Calculated properties

formula  symmetry  method  cell volume V (10 atoms) [Å³]
BaPt₂Zn₂  I4/mmm  r2SCAN meta-GGA  209.0